Simulation summary

With Boltzmann equation in PET-OMat, on a structure that the potential relaxed and DFT didn't, with Nd's mass set to 244, we obtain for NdNbO4 (I41/a) (temperature: 300, grain: 20, mass of: Nd, mass: 244.0) a share of the lattice thermal conductivity that is tunnelling between modes at 300 K by the Boltzmann equation in a learned potential, with one element's mass changed of 9.86 %, a share of the heat-carrying phonons' scattering that is by four-phonon collisions at 300 K by the Boltzmann equation in a learned potential, with one element's mass changed of 3.9 %, a free path beyond which half of the heat is carried at 300 K by the Boltzmann equation in a learned potential, with one element's mass changed of 13.1 nm, a lattice thermal conductivity along a at 300 K by the Boltzmann equation in a learned potential, with one element's mass changed of 3.95 W/(m K), a lattice thermal conductivity along b at 300 K by the Boltzmann equation in a learned potential, with one element's mass changed of 3.95 W/(m K) and a lattice thermal conductivity along c at 300 K by the Boltzmann equation in a learned potential, with one element's mass changed of 2.91 W/(m K).